First-principles data

Task: estimate the r²SCAN+rVV10 result for Ba2SrAlO (P4/mmm).
Answer: total magnetic moment 0.00 μB/formula unit

Task: estimate the DFT-LDA result for O7 Sc2 V2 (C2/m).
Answer: total magnetic moment 2.00 μB/formula unit

Task: estimate the r2SCAN meta-GGA result for Ag2 Si2 Sm1 (I4/mmm) (remark: 4f moments left out).
Answer: total magnetic moment 0.00 μB/formula unit

Task: estimate the SCAN result for B2 CoFe.
Answer: total magnetic moment 4.77 μB/formula unit

Task: estimate the r²SCAN+D3(BJ)-ATM result for O8 P2 Sr1 V1 (C2/m) (remark: other calculations of this phase find no net moment).
Answer: total magnetic moment 1.00 μB/formula unit

Q: What does r2SCAN meta-GGA give for Ca1 Co3 O6 (Cmcm) (remark: the magnetic order is undecided)?
A: The total magnetic moment is 0.00 μB/formula unit.

Q: What does r²SCAN+rVV10 give for NbReO4Cl4 (Cm)?
A: The total magnetic moment is 0.00 μB/formula unit.

Q: What does r2SCAN meta-GGA give for NdCrOTe (P4/nmm) (remark: 4f moments left out)?
A: The total magnetic moment is 0.00 μB/formula unit.

Task: estimate the r2SCAN meta-GGA result for Fe1 Ge1 Mn1 (Pnma).
Answer: total magnetic moment 5.19 μB/formula unit

Task: estimate the r2SCAN meta-GGA result for Al1 Pt1 Y4 (F-43m).
Answer: total magnetic moment 0.00 μB/formula unit

Q: What does r2SCAN meta-GGA give for Pb3 Si1 Y4 (Amm2)?
A: The total magnetic moment is 0.00 μB/formula unit.

Task: estimate the r²SCAN+rVV10 result for Li2HgSiSe4 (I-42m).
Answer: total magnetic moment 0.00 μB/formula unit

Q: What does HSE06 hybrid DFT give for Ca1 Cl6 Cs1 Mn1 (C2)?
A: The total magnetic moment is 4.00 μB/formula unit.

Q: What does r²SCAN+rVV10 give for S3 Te1 V2 (Imm2) (remark: another spin order may be lower)?
A: The total magnetic moment is 1.98 μB/formula unit.

Q: What does r2SCAN meta-GGA give for B6 Fe3 Th2 (Cmmm)?
A: The total magnetic moment is 0.00 μB/formula unit.

Task: estimate the HSE06 hybrid DFT result for Ca2 Mg2 Na1 O12 V3 (I41/acd).
Answer: total magnetic moment 0.00 μB/formula unit